Calculated properties

crystal; space group; system; measured; functional; remark; result
Th₄ZnGa₃; Amm2; -; -; r2SCAN meta-GGA; -; ΔE_f -0.51 eV atom⁻¹
Rb₂AgInAs₂; Ibam; -; -; r2SCAN+rVV10; -; "electric field gradient V_zz at Rb -1.20 ×10²¹ V/m²; asymmetry parameter η of the Rb EFG tensor 0.62; size of the Rb NMR quadrupolar coupling C_Q 3.88 MHz; Rb NQR frequency ν_NQR (highest line) 2.06 MHz; electric field gradient V_zz at Ag 2.74 ×10²¹ V/m²; asymmetry parameter η of the Ag EFG tensor 0.53"
Ca₀.₇₅Ba₀.₂₅MoO₄; I4₁/a; randomly substituted solid solution; -; r2SCAN meta-GGA; -; "mixing energy 19.9 meV/atom; regular-solution interaction parameter 0.637 eV per shared site; mass density 4.47 g/cc; excess volume over the linear Vegard interpolation between end members 0.2 %"
KTaS4; C2/c; -; -; r2SCAN+rVV10; -; "n(K 3p) per atom summed over filled states 6.0; centre of gravity of the occupied K 3p states with respect to the top of the valence band -13.15 eV; n(Ta 5d) per atom summed over filled states 3.6; n(S 3p) per atom summed over filled states 4.5; centre of gravity of the occupied S 3p states with respect to the top of the valence band -2.65 eV"
rutile-type ZrO₂; -; at p = 8 GPa; ZrO2 (phase not stated) at ambient pressure: thermal conductivity 1.97 W/(m K); DFT (PBEsol); -; "lowest zone-centre optic mode frequency (negative when imaginary) 55.93 cm^-1; phonon thermal conductivity κ_ph in the plane normal to c at 300 K 13.47 W m⁻¹ K⁻¹"
P4/nmm LaOBr(001) on P63/mmc Co(10-10); -; -; -; r2SCAN+rVV10; this method missed its lab check; out-of-plane static ε_r of the film 11.1
YSiGe; P6/mmm; (3,3) superlattice; -; r2SCAN meta-GGA; -; "mass density 5.136 g/cc; average nearest-neighbor distance 2.672 Å; cell length a 4.237 Å; cell length c 23.67 Å; mean interatomic distance between silicon and its 3 nearest neighbouring atoms 2.446 Å; mean interatomic distance between germanium and its 3 nearest neighbouring atoms 2.446 Å"
C16H14ClNO3S; P1; -; -; r2SCAN+rVV10; -; ΔE_f -0.14 eV atom⁻¹
Mg₈Ir₂Pd; Immm; -; -; r2SCAN meta-GGA; -; "Fermi-level DOS projected onto Ir 5d orbitals (per eV per Ir atom) 0.46; Fermi-level DOS projected onto Pd 4d orbitals (per eV per Pd atom) 0.12"
V₂O₅(001) (P2₁/m) on an InN(0001)A (P6₃mc) substrate; -; -; -; r2SCAN+rVV10 with HSE06 band edges; -; "valence band step from the substrate to the film -1.10 eV; conduction band step from the substrate to the film 1.05 eV"
MgSnS₃; R3̄; -; -; DFT-LDA; doubtful: it includes the strain energy of another functional's geometry; ΔE_f -0.92 eV atom⁻¹
Os2As3P; Pm; -; -; r2SCAN meta-GGA; -; electron band mass 0.82 mₑ
YMn₂GeC(1 1 2) surface; Cmcm; -; -; r2SCAN meta-GGA; on (112), next to Mn; CH₄ dissociation barrier starting from the gas-phase molecule at the r2SCAN level 1.151 eV
HfSiO₄; I4₁/amd; Al-on-Si substitution complexed with an Al-on-Si substitution; -; HSE06 hybrid DFT; the host may rearrange around Al_Si–Al_Si(+2); E_bind (positive means attraction) for (Al_Si-Al_Si)[2+] from Al_Si[1+] + Al_Si[1+] 0.91 eV
Hg₂TeO₃; Pma2; electrons in the conduction band; -; HSE06 + spin-orbit coupling; -; "300 K Seebeck coefficient when doped to 1e+18 carriers per cubic centimeter -498 uV/K; 300 K Seebeck coefficient when doped to 1e+19 carriers per cubic centimeter -304 uV/K; 300 K Seebeck coefficient when doped to 1e+20 carriers per cubic centimeter -131 uV/K; 300 K Seebeck coefficient when doped to 1e+21 carriers per cubic centimeter -36 uV/K"
Zr₂CoNiIr₂Al₂; P4̄m2; -; -; r2SCAN meta-GGA; -; calculated E_gap 0.00 eV